Calculated properties

| Compound | Symmetry | Functional | Remark | Result |
|---|---|---|---|---|
| InGaAlAs3 | Cm | DFT-PBE | - | volume of the conventional unit cell (Z = 2) 305.6 Å³ |
| Ag2FeNpO6 | C2/m, monoclinic | r²SCAN+U | - | cell volume (Z = 2) 246.2 Å³ |
| CoFe14Pb | Cmmm, orthorhombic | PET-OMat-S (machine-learned potential) | - | volume of the conventional unit cell (Z = 2) 393.5 Å³ |
| Sb2Se2Te | R-3m, rhombohedral | r²SCAN+D3(BJ) | - | conventional cell volume (hexagonal axes) 431.1 Å³; number of atoms in the cell 15 |
| Sr2Cu2HfS5 | C2/m | DFT-r2SCAN | - | volume of the unit cell (Z = 2) 412.2 Å³ |
| NbSiC2 | Pmc21 | DFT-r2SCAN | - | conventional cell volume 94.54 Å³; number of formula units Z 2 |
| NiRu11 | Pmm2, orthorhombic | DFT-r2SCAN | - | cell volume 159.5 Å³; number of formula units Z 1 |
| CoPd2PtSi5 | P3m1, trigonal | DFT-r2SCAN | - | conventional cell volume (Z = 1) 137.2 Å³; volume per atom 15.24 Å³ |
| GaGeLiS3Se | P1, triclinic | PET-OMat-S+D3(BJ) (machine-learned potential) | - | cell volume (Z = 1) 153.4 Å³ |
| Ga5Sc3N8 | P3m1 | DFT-r2SCAN | - | unit cell volume 200.0 Å³; number of formula units Z 1 |
| S7Sn4Te | R3m, rhombohedral | rev-vdW-DF2 | - | volume of the unit cell (hexagonal axes) 836.5 Å³; number of atoms in the cell 36 |
| BiInSSe2 | R3m, rhombohedral | HSE06+D3 | - | unit cell volume (hexagonal axes, Z = 3) 369.8 Å³ |
| Ta3Ir4Co | P4/mmm | DFT-PBEsol | - | unit cell volume (Z = 1) 118.8 Å³; volume per atom 14.85 Å³ |
| Bi2CaO6 | P-31m, trigonal | PET-MAD-S 1.6+D3(BJ) (machine-learned potential) | - | conventional cell volume 131.1 Å³; number of formula units Z 1 |
| PuB6 (plutonium hexaboride) | Pm-3m, cubic | DFT-PBE | - | unit cell volume 69.30 Å³; number of formula units Z 1; volume per atom 9.900 Å³ |
| CuSn3Zr5 | P63/mcm, hexagonal | r²SCAN+rVV10+SOC | - | unit cell volume 376.4 Å³; number of atoms in the cell 18 |
| Ge2Pd2U | I4/mmm, tetragonal | DFT-PBEsol | - | volume of the unit cell (Z = 2) 175.1 Å³ |
| Au3Pd4Sn2 | C2/m, monoclinic | DFT-r2SCAN | - | unit cell volume (Z = 2) 305.5 Å³ |
| In3Ga2As5 | Cm | DFT-PBEsol | doubtful: it relaxed to a cell whose proportions differ from the given one's by over 8% | unit cell volume 520.4 Å³; number of formula units Z 2 |
| hexagonal graphite (carbon) | - | rev-vdW-DF2 | - | volume of the conventional unit cell 34.83 Å³; number of atoms in the cell 4 |
| Cd3Mg4MnS4Te4 | Cm, monoclinic | DFT-HSE06 | - | unit cell volume (32 atoms) 911.8 Å³; volume per atom 28.49 Å³ |
| rock-salt GaN | Fm-3m | WC | - | unit-cell volume (8 atoms) 77.00 Å³ |
| Ni4SnSb | P4mm | OFR2 | - | unit cell volume (Z = 1) 84.32 Å³ |
| As2O5 | P212121 | PBE+D3 | - | volume of the conventional unit cell 350.3 Å³; number of formula units Z 4 |